Calculated properties

compound, method, remark, RI at 633 nm
amorphous 43.4ZnO–36.1SnO2–17.5Ga2O3–3In2O3 (mol%), r2SCAN with HSE06's shift, a learned potential made the glass, 2.020
amorphous 91SiO2–9TiO2 (mol%), r2SCAN with HSE06's shift, a learned potential made the glass, 1.529
amorphous 78SnO2–22ZnO (mol%), r2SCAN with HSE06's shift, a learned potential made the glass, 2.064
amorphous 85.1ZnO–10.3Al2O3–4.6In2O3 (mol%), r2SCAN with HSE06's shift, a learned potential made the glass, 1.952
amorphous 64ZnO–36SnO2 (mol%), r2SCAN with HSE06's shift, a learned potential made the glass, 2.105
amorphous 64.9ZnO–23.6In2O3–11.5Ga2O3 (mol%), r2SCAN with HSE06's shift, a learned potential made the glass, 2.083
a-Si80N11H9 (2.501 g/cm3), r2SCAN with HSE06's shift, a learned potential made the glass; this method failed a lab check: refractive index, 3.654
amorphous Sn57Zn43 oxide, r2SCAN with HSE06's shift, a learned potential made the glass, 2.084
a-Si41H33C26 (2.101 g/cm3), r2SCAN with HSE06's shift, a learned potential made the glass; this method failed a lab check: refractive index, 2.544
amorphous Si93H7 at 2.188 g/cm³, r2SCAN with HSE06's shift, a learned potential made the glass; this method failed a lab check: refractive index, 4.209
amorphous B56N44 at 2.359 g/cm³, r2SCAN with HSE06's shift, a learned potential made the glass; this method failed a lab check: refractive index, 2.347